IrSbSe$_4$ (C2/m, #12) by r2SCAN+rVV10 shifted to the HSE06 gap → refractive index at 589 nm (at 15° from a) 3.17, refractive index at 589 nm (at 13° from c) 4.89, refractive index at 589 nm (along b) 4.62
barium iron oxide Ba$_3$Fe$_2$O$_8$ (C2/m, #12) by r²SCAN → volume 15.5 Å³ per atom
lanthanum silver tin selenide LaAgSnSe$_3$ (P2$_1$/m, #11) by r2SCAN+rVV10 → hole mass (along b) 0.30 m_e, hole mass (at 16° from a) 0.37 m_e, hole mass (at 16° from the normal to the ab plane) 3.1 m_e
Ce$_4$LiOS$_6$ (P6$_3$mc, #186) by r²SCAN → magnetisation 0.14 T, spin polarisation at Fermi level 100 %